DFT results

Task: estimate the r²SCAN+U result for CaMnF₃ (space group Pm3̄m, cubic).
Answer: conventional cell volume (5 atoms) 85.85 Å³

Q: What does LDA give for tetragonal BiOI (space group P4/nmm)?
A: The cell volume (Z = 2) is 140.0 Å³.

Q: What does r²SCAN+rVV10 give for CaHg₂In (space group Fm3̄m, cubic)?
A: The conventional cell volume is 380.5 Å³ and the number of atoms in the cell is 16.

Q: What does r²SCAN+rVV10 give for BaSb₂O₄ (space group C222₁, orthorhombic)?
A: The cell volume V is 983.4 Å³, the number of atoms in the cell is 56 and the volume per atom is 17.56 Å³.

Q: What does PET-OMat-S (machine-learned potential) give for CdCu3O4 (space group Pm)?
A: The unit cell volume is 100.1 Å³, the number of formula units Z is 1 and the volume per atom is 12.51 Å³.

Task: estimate the r²SCAN+D3(BJ)-ATM result for Hf₅ZrGa₂O₂ (space group Amm2, orthorhombic).
Answer: conventional cell volume (20 atoms) 324.3 Å³ and volume per atom 16.21 Å³

Task: estimate the SevenNet-0 (machine-learned potential) result for CdI2-type VTe₂.
Answer: unit cell volume 80.07 Å³ and number of formula units Z 1

Task: estimate the PBEsol result for K₅AgTe₃ (space group P6̄2m, hexagonal).
Answer: unit-cell volume 377.7 Å³ and number of formula units Z 1

Task: estimate the r2SCAN result for Th₂Fe₁₇ (space group R3̄m, rhombohedral).
Answer: unit-cell volume (hexagonal axes, 57 atoms) 804.8 Å³

Q: What does LDA give for Sc4SbTeSeS (space group P2/m)?
A: The cell volume is 164.9 Å³ and the number of atoms in the cell is 8.

Task: estimate the SCAN+rVV10 result for Na2CdGeS4 (space group I-4).
Answer: unit cell volume (Z = 2) 387.2 Å³

Task: estimate the HSE06 result for NpSi₃ (space group P4/mmm, tetragonal).
Answer: unit-cell volume (Z = 1) 67.01 Å³ and volume per atom 16.75 Å³

Task: estimate the r2SCAN result for HfCo3Al2 (space group P-3m1).
Answer: cell volume 155.5 Å³ and number of atoms in the cell 12

Task: estimate the MACE-MPA-0 (machine-learned potential) result for HfTiTaN₃ (space group P3m1, trigonal).
Answer: unit cell volume 64.11 Å³ and number of atoms in the cell 6

Task: estimate the optB86b-vdW result for CdSb₂F₈ (space group C2/c, monoclinic).
Answer: conventional cell volume 649.9 Å³, number of atoms in the cell 44 and volume per atom 14.77 Å³

Q: What does r²SCAN+U+rVV10 give for Na₂Co₅O₁₀ (space group P1, triclinic)?
A: The unit cell volume (Z = 1) is 187.5 Å³ and the volume per atom is 11.03 Å³.